DFT results

Within r2SCAN, tetragonal SnHgSe [P4/nmm] is found to have a cell volume V (6 atoms) of 168.1 Å³.
Within r2SCAN, beta-Tl2TeO3 is found to have a cell volume of 496.6 Å³, a number of formula units Z of 4 and a volume per atom of 20.69 Å³.
triclinic Mn3Na2Ge5O14 [P-1] was studied in PBE+U, where its unit-cell volume equals 335.3 Å³ and its number of atoms in the cell equals 24.
AgGa2BiSe2 [I-4m2] was studied in PET-MAD-S 1.6 (machine-learned potential), where its unit-cell volume (12 atoms) equals 329.8 Å³.
BiIn2UO8 [Cmmm] was studied in r2SCAN, where its unit cell volume (Z = 2) equals 334.3 Å³.
tetragonal Cu4Ru [I4/mmm] was studied in r2SCAN+SOC, where its cell volume V equals 119.5 Å³ and its number of atoms in the cell equals 10.
ZrS2 [P21/c] was studied in GFN1-xTB (tight binding), where its unit cell volume equals 253.1 Å³ and its number of atoms in the cell equals 12.
Within PBE+D3(BJ), rhombohedral BiSbSeTe2 [R3m] is found to have a cell volume (hexagonal axes) of 460.2 Å³ and a number of atoms in the cell of 15.
monoclinic Ga5InAsSb5 [Cm] was studied in r2SCAN, where its conventional cell volume equals 691.3 Å³ and its number of atoms in the cell equals 24.
Within r2SCAN, body-centered cubic Mo is found to have a unit cell volume (2 atoms) of 31.37 Å³.
Within PET-MAD-S 1.6 (machine-learned potential), monoclinic CdMg3O4 [C2/m] is found to have a unit-cell volume of 164.6 Å³ and a number of formula units Z of 2.
Within r2SCAN, monoclinic RhPdO4 [P2/m] is found to have a cell volume (Z = 1) of 62.46 Å³ and a volume per atom of 10.41 Å³.
Within r2SCAN, brezinaite (Cr3S4) [C2/m] is found to have a unit-cell volume (Z = 2) of 234.2 Å³.
LiBF3(BF4) [P3] was studied in r2SCAN, where its cell volume equals 129.7 Å³ and its number of formula units Z equals 1.
cubic GaNi4Mn4Nb4Si3 [P-43m] was studied in MACE-MPA-0 (machine-learned potential), where its volume of the conventional unit cell (Z = 1) equals 208.1 Å³.
rhombohedral BiSnRb3H2 [R3m] was studied in r2SCAN+rVV10, where its unit cell volume (hexagonal axes, Z = 3) equals 686.3 Å³ and its volume per atom equals 32.68 Å³.